## Ca4Mn3Zn in Pmm2, no. 25
PBEsol+DMFT results
maximum dynamically screened moment of a d shell in the paramagnetic state: 3.824 μ_B
largest instantaneous d-shell magnetic moment: 3.870 μ_B

## FeIn2 in Fddd, no. 70
PBEsol+DMFT results
remark: not the ground state
maximum dynamically screened moment of a d shell in the paramagnetic state: 1.341 μ_B
largest instantaneous d-shell magnetic moment: 2.156 μ_B

## nickel trialuminide (NiAl3) in C2/m, no. 12, -1% uniaxial strain along [100]
PBEsol+DMFT results
maximum dynamically screened moment of a d shell in the paramagnetic state: 0.058 μ_B
largest instantaneous d-shell magnetic moment: 0.969 μ_B
mass enhancement factor: 1.111

## Pd5Ag2Sb in I4/mmm, no. 139
PBEsol+DMFT results
maximum dynamically screened moment of a d shell in the paramagnetic state: 0.020 μ_B
largest instantaneous d-shell magnetic moment: 0.665 μ_B
mass enhancement factor: 1.033

## Co3Pt5 in P4/mmm, no. 123, point defect Pd_Pt (site 3 of 3), 10% Pd
PBEsol+DMFT results
maximum dynamically screened moment of a d shell in the paramagnetic state: 1.575 μ_B
largest instantaneous d-shell magnetic moment: 1.916 μ_B

## B2 cobalt monosilicide
PBEsol+DMFT results
maximum dynamically screened moment of a d shell in the paramagnetic state: 0.263 μ_B
largest instantaneous d-shell magnetic moment: 1.315 μ_B
mass enhancement factor: 1.453

## Zr2MoGe2 in P4/mbm, no. 127, +3% biaxial strain in the (100) plane
PBEsol+DMFT results
maximum dynamically screened moment of a d shell in the paramagnetic state: 0.069 μ_B
largest instantaneous d-shell magnetic moment: 1.743 μ_B
mass enhancement factor: 1.061

## L12-ordered PtFe3
PBEsol+DMFT results
maximum dynamically screened moment of a d shell in the paramagnetic state: 2.278 μ_B
largest instantaneous d-shell magnetic moment: 2.645 μ_B